Computed values

compound	symmetry	functional	remark	result
ZnMo2O4	No. 1	r²SCAN+U shifted to the HSE06 gap	-	computed energy difference ΔE (absorption onset minus band gap) 0.60 eV; photon energy at which the direct absorption coefficient reaches 10 μm⁻¹ 3.72 eV; α_dir(589 nm) 0.00 per μm; photovoltaic efficiency limit of a 0.5 μm film from direct optical transitions 3.4 %
Ta2V3Fe	No. 166	HSE12s	without LO-TO splitting	ω_max(Γ) 436 cm-1
CrPd6Au5	No. 71	r2SCAN	-	maximum spin moment within an atomic sphere 3.48 μB
pseudowollastonite-type BaGeO3	C2/c	HSE06	-	magnetic moment 0.0 μ_B/atom
CuScW2O8	No. 2	r²SCAN shifted to the HSE06 gap	-	computed energy difference ΔE (absorption onset minus band gap) 0.20 eV; photon energy at which the direct absorption coefficient reaches 10 μm⁻¹ 2.64 eV; α_dir(589 nm) 0.00 per μm; photovoltaic efficiency limit of a 0.5 μm film from direct optical transitions 14.5 %
KTiPSe5	No. 12	Boltzmann equation in r²SCAN	-	fraction of the phonon thermal conductivity carried by interband tunneling at room temperature (r2SCAN BTE) 22.00 %; lattice thermal conductivity anisotropy ratio κ_max/κ_min at room temperature (BTE, r2SCAN) 2.76; lattice contribution to the thermal conductivity along the least conducting axis at room temperature, calculated by solving the BTE with the r²SCAN functional 0.33 W/(m·K); average phonon linewidth-to-frequency ratio at room temperature from the Boltzmann transport equation with r2SCAN 6.30 %; average κL (r2SCAN, 300 K) 0.55 W/(m·K)
Li2ZnSiSe2Te2	No. 5	PET-OMAD-S+D3(BJ) (machine-learned potential)	-	ΔHf -0.6 eV per atom
MnAl2Ge	Cmcm	PET-OMat-S (machine-learned potential)	-	bulk modulus 119 GPa
Rb3SbSe3	No. 198	r²SCAN+rVV10	-	B/G ratio 1.91; compressional wave velocity 2.51 km/s; transverse wave speed cT 1.40 km/s; average elastic wave velocity vm 1.55 km/s; θD 139 K; glass limit of κ_lat 0.27 W/(m·K)
K4AgAuP2	No. 12	HSE06	-	computed smallest direct gap 1.71 eV; computed energy gap including spin-orbit interaction 1.60 eV; computed direct gap Eg,dir with spin-orbit coupling included 1.66 eV
Ni6Zn2Ge	P-62m	r2SCAN	-	R at λ = 450 nm 48 %; R at λ = 550 nm 54 %; R at λ = 633 nm 58 %; R at λ = 650 nm 59 %
InAl2P3	I-4m2	PBEsol	-	computed minimum direct band gap 1.676 eV